Computed values

Within DFT (r2SCAN), Mg6AuIn2 in P-62m is found to have an energy above hull of 0.0 meV/atom, a cohesive energy of 2.33 eV/atom, a states at Fermi level of 0.37 per eV per atom, an unenhanced Sommerfeld coefficient of 7.74 mJ/(mol K²), a density of 4.91 g/cm³ and a formation energy with spin-orbit coupling of -0.281 eV/atom.

Within DFT (r2SCAN), orthorhombic CeY$_{2}$S$_{3}$ in Immm is found to have an energy above hull of 14 meV/atom, a cohesive energy of 5.80 eV/atom, a states at Fermi level of 0.61 per eV per atom, an unenhanced Sommerfeld coefficient of 8.64 mJ/(mol K²) and a density of 5.18 g/cm³.

monoclinic La$_{4}$Ir$_{2}$Zn in Cm was studied in DFT (r2SCAN), where its energy above hull equals 51 meV/atom, its cohesive energy equals 5.09 eV/atom, its states at Fermi level equals 0.74 per eV per atom, its unenhanced Sommerfeld coefficient equals 12.18 mJ/(mol K²), its density equals 8.28 g/cm³ and its formation energy with spin-orbit coupling equals -0.582 eV/atom.

monoclinic Ca$_{3}$Au$_{4}$In$_{2}$ in C2/m was studied in DFT (r2SCAN), where its energy above hull equals 23 meV/atom, its cohesive energy equals 3.49 eV/atom, its states at Fermi level equals 0.52 per eV per atom, its unenhanced Sommerfeld coefficient equals 10.98 mJ/(mol K²), its density equals 8.82 g/cm³ and its formation energy with spin-orbit coupling equals -0.753 eV/atom.